LuNiGa in Pnma by r2SCAN meta-GGA -> optical dielectric constant (real part, 633 nm) -4.1, ε″(633 nm) 19
NaTbS2 in R-3m, #166, electrons in the conduction band by HSE06 hybrid DFT -> maximum power factor divided by relaxation time at 300 K 12 ×10¹⁰ W/(m K² s), maximum power factor divided by relaxation time at 600 K 33 ×10¹⁰ W/(m K² s), maximum power factor divided by relaxation time at 900 K 60 ×10¹⁰ W/(m K² s)
ZrRuCoGa in F-43m, #216, (110) slab, 4.3 Å thick film by r2SCAN meta-GGA -> E_surf 1.96 J/m²
tetragonal KN3 (112) grown on cubic Si (100), coincidence cell 2 by r²SCAN+rVV10 -> interfacial work of separation 0.647 J/m², shortest nearest-neighbour distance across the interface 1.89 angstrom, interface dipole (ID) -2.89 eV